{"compound": "rhombohedral ScInO3", "space_group": "R-3", "method": "G0W0 with spin-orbit coupling", "calculated band-gap energy [eV]": 5.32}
{"compound": "cubic V3Sn", "space_group": "Pm-3n", "measured": "formation enthalpy -66.9 kJ/mol (cubic, 298 K)", "method": "r2SCAN meta-GGA", "formation energy from the elements [eV per atom]": -0.15}